With PBEsol+DMFT, we obtain for TiW (space group I41/amd) a Sommerfeld constant of 8.682 mJ/(mol K²).

Calculations on CoCu₅ (space group P4/mmm) (+0.75% uniaxial strain along [001]) with PBEsol+DMFT yield a Sommerfeld constant of 36.120 mJ/(mol K²).

With PBEsol+DMFT, we obtain for N₂TiY (space group C2/m) a Sommerfeld constant of 3.208 mJ/(mol K²).

Calculations on C₃La₂Mo₂ (space group C2/m) (+1.5% biaxial strain in the (100) plane) with PBEsol+DMFT yield a Sommerfeld constant of 4.760 mJ/(mol K²).

Calculations on SnTi (space group P6/mmm) with PBEsol+DMFT yield a Sommerfeld constant of 9.452 mJ/(mol K²).

With PBEsol+DMFT, we obtain for AlMn₈ (space group I4/mmm) a Sommerfeld constant of 112.68 mJ/(mol K²).

Calculations on Lu₃OTi (space group Pm3̄m) with PBEsol+DMFT yield a Sommerfeld constant of 20.835 mJ/(mol K²).

With PBEsol+DMFT, we obtain for nickel trichloride (NiCl3) (space group R3̄c) a Sommerfeld constant of 13.344 mJ/(mol K²).